Simulation summary

Crystal & Space group & Method & Remark & Result \\
\hline
ZrTiNbGa & Cmm2 & PET-OMAD-S (machine-learned potential) & - & average volume per atom 17.5 A^3/atom \\
Tl-2212 (Tl$_2$Ba$_2$CaCu$_2$O$_8$) & - & r²SCAN & - & abs(m$_{spin}$) on Cu (SOC) 0.43 μ_B \\
CaZn$_4$ & I4/mmm & LAK & - & average volume per atom 19.5 A^3/atom \\
TaCuSn$_2$ & P4/nmm & r²SCAN & - & interband ε$_2$ averaged over 800–2500 nm 28 \\
Mn$_4$InGeC$_2$ & P-6m2 & r²SCAN & - & bulk modulus B$_0$ 138 GPa \\
LaScRhSi$_2$ & I-4m2 & r²SCAN & - & average volume per atom 19.6 A^3/atom \\
CuAuAl$_2$S$_4$ & I-42m & r²SCAN & - & calculated minimum direct band gap with spin-orbit coupling 1.33 eV \\
Pt$_6$InAl & P4/mmm & r²SCAN & - & bulk modulus B$_0$ 231 GPa \\
Fe$_5$Pd$_6$Pt & Immm & r²SCAN & - & second-order elastic constant C$_{11}$ 231 GPa; second-order elastic constant C$_{12}$ 156 GPa; second-order elastic constant C$_{13}$ 162 GPa; second-order elastic constant C$_{22}$ 260 GPa; second-order elastic constant C$_{23}$ 154 GPa; second-order elastic constant C$_{33}$ 230 GPa \\
ScHf$_3$Ru$_4$ & Pmmm & r²SCAN & - & ΔH$_f$ -0.84 eV/atom \\
Ga$_2$TiF$_6$ & C2/m & r2SCAN+U+rVV10 & - & density-of-states mass of conduction electrons 27 m_e; effective conduction band density of states (300 K) 3.4e+21 per cm³; energy separation between the two lowest conduction bands 0.00 eV; hole effective mass m$_h$* 1.6 m_e; m$_h$* (DOS) 3.6 m_e; N$_V$ (300 K) 1.7e+20 per cm³ \\
CaSc2S4 & Pnma & DD-RSH-CAM & - & calculated DD-RSH-CAM E$_g$(min. direct) − E$_g$(fundamental) 0.00 eV \\
MgZnCd$_2$Te$_4$ & Cm & MACE-MPA-0 (machine-learned potential) & - & average volume per atom 34.4 A^3/atom \\
RuSb2Te & Immm & r2SCAN+rVV10 & - & resistivity–mean free path product along the worst axis 353 ×10⁻¹⁶ Ω m² \\
NaLaSe$_2$ & R-3m & PBEsol+D3(BJ) & - & average volume per atom 26.1 A^3/atom \\
Ti$_4$Mo$_3$Zn & Pmmm & r²SCAN & - & Ti 3d orbital occupancy per atom 2.9; band center ε_3d − E$_F$ of occupied Ti states -1.48 eV; Mo 4d orbital occupancy per atom 5.5; band center ε_4d − E$_F$ of occupied Mo states -1.72 eV; Zn 3d orbital occupancy per atom 9.9; band center ε_3d − E$_F$ of occupied Zn states -7.12 eV \\
CoSnO$_4$ & P-1 & r2SCAN+U+rVV10 & - & D$_{calc}$ 6.50 g/cm³; ΔE vs. competing phases 122 meV per atom \\
Li$_2$HgSiSe$_4$ & I-4 & HSE & - & calculated band gap 2.93 eV \\
In$_{0.64}$Zn$_{0.22}$Sn$_{0.14}$O$_{1.46}$ glass & - & r2SCAN+rVV10 & a learned potential made the glass & electronic dielectric constant 4.46; static dielectric constant ε$_0$ 15.6 \\
Rb3Ag2SrF9 & C2/m & HSE & - & calculated band gap 0.80 eV \\
Gd$_6$UO$_{12}$ & R-3 & r²SCAN & - & minimum U–O interatomic distance 2.09 angstrom; minimum Gd–O interatomic distance 2.25 angstrom \\
NaNb6O15F & Amm2 & r²SCAN & - & D$_{calc}$ 4.70 g/cm³ \\
Y4CoNi3 & Pmm2 & r²SCAN & - & second-order elastic constant C$_{44}$ 30.8 GPa; second-order elastic constant C$_{55}$ 31.4 GPa; second-order elastic constant C$_{66}$ 27.7 GPa \\
Cs$_2$Th(AsO$_4$)$_2$ & I4$_1$/amd & r²SCAN & - & bulk modulus B$_0$ 70 GPa \\